First-principles data

DFT-r2SCAN predicts that tetragonal Co5HfY4 in P4/mmm has a cell volume V (10 atoms) of 185.8 Å³.

DFT-r2SCAN predicts that monoclinic Lu4Y3GdO12 in Pm has a unit cell volume (20 atoms) of 270.7 Å³.

r2SCAN+U predicts that monoclinic Mn2GeWO6 in P21/c has a cell volume V (Z = 2) of 208.8 Å³.

DFT-r2SCAN gives VSi in Pnma a cell volume of 103.9 Å³ and a number of formula units Z of 4.

DFT-r2SCAN predicts that rhombohedral Zn6Au8Ag in R-3 has a cell volume V (hexagonal axes, 45 atoms) of 776.7 Å³.

PET-OMAD-S (machine-learned potential) predicts that Ru2MoNi in P-6m2 has a conventional cell volume of 52.86 Å³, a number of formula units Z of 1 and a volume per atom of 13.21 Å³.

DFT-r2SCAN predicts that trigonal Ti2ZrN2 in P-3m1 has a conventional cell volume of 62.25 Å³ and a number of atoms in the cell of 5.

DFT-r2SCAN gives B2 CdAg a unit cell volume of 37.52 Å³ and a number of formula units Z of 1.

PET-MAD-S 1.6 (machine-learned potential) gives Mg6ZnSe3Te4 in R3m a volume of the conventional unit cell (hexagonal axes) of 1248 Å³ and a number of formula units Z of 3.

BEEF-vdW predicts that monoclinic BiPd4Pt in C2/m has a cell volume (Z = 2) of 208.3 Å³ and a volume per atom of 17.35 Å³.

DFT-r2SCAN predicts that tetragonal RhNi4La2Si3 in P-4m2 has a volume of the conventional unit cell of 162.2 Å³, a number of atoms in the cell of 10 and a volume per atom of 16.22 Å³.

DFT-r2SCAN gives tetragonal LiSi2B in P42/nmc a volume of the conventional unit cell of 410.6 Å³ and a number of atoms in the cell of 32.

PET-OMat-S (machine-learned potential) gives Ce2Ru3Pt3B4 in P6/mmm a cell volume V of 166.7 Å³ and a number of atoms in the cell of 12.

r2SCAN50 predicts that rhombohedral SnInAlSrO6 in R3 has a unit cell volume (hexagonal axes, Z = 3) of 351.8 Å³ and a volume per atom of 11.73 Å³.

DFT-r2SCAN predicts that orthorhombic AlIrY in Pnma has a unit-cell volume (Z = 4) of 229.0 Å³ and a volume per atom of 19.08 Å³.

r2SCAN+rVV10 gives C16H16S2 in P21/c a unit cell volume (68 atoms) of 668.4 Å³ and a volume per atom of 9.830 Å³.